First-principles data

Formula & Symmetry & Method & Result \\
\hline
Ti$_{2}$Fe$_{2}$CoRhGa$_{2}$ & P$\bar{4}$m2 & r2SCAN meta-GGA & Ti 3d orbital occupancy per atom 2.9; DOS-weighted average of E − E$_{F}$ over occupied Ti 3d states -2.65 eV; Fe 3d orbital occupancy per atom 7.0; DOS-weighted average of E − E$_{F}$ over occupied Fe 3d states -1.75 eV; Co 3d orbital occupancy per atom 7.9; DOS-weighted average of E − E$_{F}$ over occupied Co 3d states -2.30 eV \\
Bi$_{2}$PdO$_{5}$ & Pnma & r2SCAN meta-GGA & Bi 6s orbital occupancy per atom 1.7; bismuth 6s band centre (filled states only, valence band top at zero) -8.65 eV; Bi 6p orbital occupancy per atom 1.4; bismuth 6p band centre (filled states only, valence band top at zero) -3.50 eV; Pd 4d orbital occupancy per atom 7.8; palladium 4d band centre (filled states only, valence band top at zero) -4.06 eV \\
Sc2CoSn2 & C2/m & r2SCAN meta-GGA & Sn 5p orbital occupancy per atom 3.2; DOS-weighted average of E − E$_{F}$ over occupied Sn 5p states -2.90 eV \\
Tl2Ni(SeO3)2 & C2/m & r2SCAN+U+rVV10 & Se 4p orbital occupancy per atom 2.1; selenium 4p band centre (filled states only, valence band top at zero) -5.32 eV; O 2p orbital occupancy per atom 4.9; oxygen 2p band centre (filled states only, valence band top at zero) -3.22 eV \\
Sr$_{2}$Pd$_{3}$Au$_{4}$ & Fmmm & r2SCAN meta-GGA & Pd 4d orbital occupancy per atom 9.5; DOS-weighted average of E − E$_{F}$ over occupied Pd 4d states -2.38 eV; Au 5d orbital occupancy per atom 9.8; DOS-weighted average of E − E$_{F}$ over occupied Au 5d states -4.15 eV \\
K(H$_{3}$PO$_{4}$)(H$_{2}$PO$_{4}$) & P2$_{1}$/c & r2SCAN meta-GGA & O 2p orbital occupancy per atom 5.0; oxygen 2p band centre (filled states only, valence band top at zero) -2.75 eV \\
C$_{7}$H$_{5}$ClO$_{2}$Ru & P2$_{1}$/c & r2SCAN+rVV10 & Ru 4d orbital occupancy per atom 6.8; ruthenium 4d band centre (filled states only, valence band top at zero) -2.53 eV; H 1s orbital occupancy per atom 0.7; hydrogen 1s band centre (filled states only, valence band top at zero) -6.49 eV; C 2p orbital occupancy per atom 2.6; carbon 2p band centre (filled states only, valence band top at zero) -5.24 eV \\
C$_{8}$H$_{24}$La$_{2}$O$_{20}$P$_{4}$ & P$\bar{1}$ & r2SCAN+rVV10 & C 2p orbital occupancy per atom 3.0; carbon 2p band centre (filled states only, valence band top at zero) -4.33 eV; P 3p orbital occupancy per atom 1.3; phosphorus 3p band centre (filled states only, valence band top at zero) -5.55 eV; O 2p orbital occupancy per atom 5.0; oxygen 2p band centre (filled states only, valence band top at zero) -3.54 eV \\
TaCrB & Pnma & r2SCAN meta-GGA & Ta 5d orbital occupancy per atom 3.9; DOS-weighted average of E − E$_{F}$ over occupied Ta 5d states -3.15 eV; Cr 3d orbital occupancy per atom 5.1; DOS-weighted average of E − E$_{F}$ over occupied Cr 3d states -2.49 eV; B 2p orbital occupancy per atom 2.6; DOS-weighted average of E − E$_{F}$ over occupied B 2p states -3.70 eV \\
La$_{2}$Pd$_{12}$Sb$_{7}$ & P$\bar{3}$ & r2SCAN meta-GGA & Sb 5s orbital occupancy per atom 1.5; DOS-weighted average of E − E$_{F}$ over occupied Sb 5s states -10.17 eV; Sb 5p orbital occupancy per atom 3.4; DOS-weighted average of E − E$_{F}$ over occupied Sb 5p states -3.85 eV \\
Pd$_{5}$InAl$_{4}$ & P4/mmm & r2SCAN meta-GGA & Pd 4d orbital occupancy per atom 9.4; DOS-weighted average of E − E$_{F}$ over occupied Pd 4d states -3.97 eV; In 5s orbital occupancy per atom 1.0; DOS-weighted average of E − E$_{F}$ over occupied In 5s states -6.80 eV; In 5p orbital occupancy per atom 2.1; DOS-weighted average of E − E$_{F}$ over occupied In 5p states -4.00 eV \\
C$_{20}$H$_{13}$ClO$_{3}$ & P$\bar{1}$ & r2SCAN+rVV10 & C 2p orbital occupancy per atom 2.8; carbon 2p band centre (filled states only, valence band top at zero) -4.43 eV; H 1s orbital occupancy per atom 0.7; hydrogen 1s band centre (filled states only, valence band top at zero) -5.33 eV; O 2p orbital occupancy per atom 4.5; oxygen 2p band centre (filled states only, valence band top at zero) -3.65 eV \\
ZnNiFeO(PO$_{4}$)$_{2}$ & Pnma & r2SCAN+U & Zn 3d orbital occupancy per atom 10; zinc 3d band centre (filled states only, valence band top at zero) -5.03 eV; Ni 3d orbital occupancy per atom 8.1; nickel 3d band centre (filled states only, valence band top at zero) -3.16 eV; Fe 3d orbital occupancy per atom 5.6; iron 3d band centre (filled states only, valence band top at zero) -5.84 eV \\
Hf$_{2}$SbAs & P6$_{3}$/mmc & r2SCAN meta-GGA & Hf 5d orbital occupancy per atom 3.2; DOS-weighted average of E − E$_{F}$ over occupied Hf 5d states -3.10 eV; Sb 5s orbital occupancy per atom 1.5; DOS-weighted average of E − E$_{F}$ over occupied Sb 5s states -10.16 eV; Sb 5p orbital occupancy per atom 3.7; DOS-weighted average of E − E$_{F}$ over occupied Sb 5p states -3.36 eV \\
huntite-type LuAl$_{3}$(BO$_{3}$)$_{4}$ & - & r2SCAN meta-GGA & Lu 5d orbital occupancy per atom 1.1; lutetium 5d band centre (filled states only, valence band top at zero) -3.19 eV; Lu 4f orbital occupancy per atom 14; lutetium 4f band centre (filled states only, valence band top at zero) -2.37 eV; Al 3p orbital occupancy per atom 0.7; aluminum 3p band centre (filled states only, valence band top at zero) -4.46 eV \\
YAu$_{4}$Ga & P2/m & r2SCAN meta-GGA & Y 4d orbital occupancy per atom 2.2; DOS-weighted average of E − E$_{F}$ over occupied Y 4d states -3.21 eV; Au 5d orbital occupancy per atom 9.6; DOS-weighted average of E − E$_{F}$ over occupied Au 5d states -4.86 eV; Ga 4s orbital occupancy per atom 1.5; DOS-weighted average of E − E$_{F}$ over occupied Ga 4s states -6.21 eV \\